AcAlO6Pu [P312] by r²SCAN => calculated minimum direct energy gap 0.81 eV
BaPdAsO6 [P312] by r²SCAN => bulk elastic modulus 106 GPa
ZrPd6Sn [P4/mmm] by r²SCAN => ε′(633 nm) 6.2, imaginary permittivity ε″ at 633 nm 30
Ag2BiS4Sc [P2/m] by r2SCAN + spin-orbit coupling (remark: The undoped crystal's own electrons and holes change the coefficient by 10 μV/K or more up to 10¹⁸ per cm³ at 900 K, and the second set's often at heavier doping and lower temperature too. Those values hang on the gap, and on giving electrons and holes the same relaxation time. r2SCAN usually makes a gap too narrow. HSE06 gives these bands a gap of 1.15 eV) => undoped thermopower S at 600 K with relaxation time inversely proportional to the DOS 524 μV K⁻¹, undoped thermopower S at 900 K with relaxation time inversely proportional to the DOS 365 μV K⁻¹
Mo2N4TaW [P-3m1], at 12 gigapascals by r²SCAN => phonon-limited in-plane resistivity ρ_ab at 300 K 10.38 uOhm cm, ρ_c (phonon-limited, 300 K) 54.59 uOhm cm, electron-phonon coupling parameter 0.644, electron mean free path at 300 K 6.325 nm
BiCa6Ga2 [Immm] by r²SCAN => calculated band gap with SOC 0.00 eV
Cu3GaIn2Se6 [C2], F_Se, 4c site (0.23, 0.38, 0.49), most favorable growth conditions for this defect by r2SCAN with HSE06 band edges (remark: further charges may be stable) => midgap formation energy 1.20 eV
PtSmSn(100) slab [Pnma], Sm-terminated, with Sn beneath by r²SCAN => mean of the two principal surface stresses (tension positive) 0.9 N/m
P21/m V2O5(001) covered by 6H SiC(0001)B by r2SCAN+rVV10 with HSE06 band edges => valence-band offset (SiC minus V2O5) 1.71 eV, conduction-band offset (SiC minus V2O5) 1.79 eV
Cd2HgMgTe4 [P3m1] by GGA-PBEsol => bulk elastic modulus 40 GPa
zinc-blende ZnO, Al_Zn, optimal growth conditions for forming the defect by r2SCAN with HSE06 band edges (remark: further charges may be stable) => formation energy E_f of the defect with charge +1 for a Fermi level at the top of the valence band -2.23 eV
GeSSe [P21/c], Sb_Ge by r2SCAN+rVV10 with HSE06 band edges => 300 K emission peak width (FWHM) for capture of a VBM hole by the -1 charge state 0.33 eV
B2EuF8 [C2/m] by r²SCAN => 5d orbital population per Eu atom (occupied states) 0.5, Eu 5d-band center vs. VBM (occupied states) -9.04 eV, 4f orbital population per Eu atom (occupied states) 7.0, Eu 4f-band center vs. VBM (occupied states) -0.06 eV, 2p orbital population per B atom (occupied states) 0.8, B 2p-band center vs. VBM (occupied states) -10.74 eV
As4CoPdSr2 [Amm2] by r²SCAN => average QTAIM atomic volume of Sr 18.6 Å^3, average QTAIM atomic volume of Co 13.8 Å^3, average QTAIM atomic volume of Pd 20.0 Å^3, average QTAIM atomic volume of As 24.6 Å^3
P63mc ZnO(0001)B covered by R-3m RbNdO2(0001), coincidence cell 3 by r2SCAN+rVV10 with HSE06 band edges (remark: 4f levels left out) => valence-band offset (RbNdO2 minus ZnO) -0.618 eV, conduction-band offset (RbNdO2 minus ZnO) 1.65 eV
In5Y3 [Cmcm] by r²SCAN => stiffness coefficient c11 107 GPa, stiffness coefficient c12 47.9 GPa, stiffness coefficient c13 43.5 GPa, stiffness coefficient c22 106 GPa, stiffness coefficient c23 32.8 GPa, stiffness coefficient c33 108 GPa